Ba₂Ga₂SiO₇ [P2₁, #4] was studied in r²SCAN, where its maximum longitudinal piezoelectric coefficient e33* equals 0.12 C m⁻², its largest longitudinal piezoelectric charge coefficient equals 1.5 pC/N, its maximum shear piezoelectric coefficient d equals 3.8 pC/N, its absolute value of the hydrostatic piezoelectric modulus dh equals 0.2 pC/N, its maximum g33 over all directions equals 19.7 mV m/N and its maximum piezoelectric coupling k² for the thickness mode equals 0.1 %.

Within r²SCAN, La₃RuSn [Pnma, #62] is found to have a bulk elastic modulus of 53 GPa.

A neutral At vacancy in Sr2CuO2At [R-3m] (42-atom cell, from the pure elements) was studied in r2SCAN+rVV10, where its energy of formation equals 3.63 eV.

largely disordered LuTi in contact with a-Al₂O₃, with 7 interfacial O atoms per nm² was studied in r²SCAN (remark: a learned potential made the glass), where its work function Φ of the detached electrode equals 3.282 eV.

Within r2SCAN+rVV10, Nb₂NiTe₅ [Cmcm, #63] is found to have a nearest-neighbour Ni–Te distance of 2.49 Å and a nearest-neighbour Nb–Te distance of 2.74 Å.

Within r²SCAN, Fe2Rh9Cu [P4/mmm] is found to have a magnetic moment per atom of 0.00 Bohr magnetons per atom.

Within r2SCAN+U, the SrNi₂(AsO₄)₂ (0001) surface [R-3, #148] (remark: perhaps lowered by a distortion) is found to have a surface energy σ of 1.25 J m-2.

Within r²SCAN, Cu₃ZrS₄ [Amm2, #38] is found to have a calculated VBM–CBM gap of 0.00 eV.